formula; symmetry; case; functional; remark; result
rhombohedral Ag2 Bi1 S4 Y1; R-3m, no. 166; temperature: 300, doping: 20; r2SCAN meta-GGA; -; "conductivity mass with 10²⁰ electrons per cm³ at 300 K 0.42 mₑ; complexity factor with 10²⁰ electrons per cm³ at 300 K 0.7; peak power factor with electrons at 300 K for 10 fs along the best axis 4.3 μW/(cm K²); conductivity mass with 10²⁰ holes per cm³ at 300 K 0.69 mₑ; complexity factor with 10²⁰ holes per cm³ at 300 K 17.2; peak power factor with holes at 300 K for 10 fs along the best axis 67.1 μW/(cm K²)"
Li2TbTl; Fm-3m; temperature: 300, doping: 20; r2SCAN meta-GGA; 4f levels left out; "conductivity mass with 10²⁰ electrons per cm³ at 300 K 0.36 mₑ; complexity factor with 10²⁰ electrons per cm³ at 300 K 11.0; conductivity mass with 10²⁰ holes per cm³ at 300 K 0.33 mₑ; complexity factor with 10²⁰ holes per cm³ at 300 K 4.1"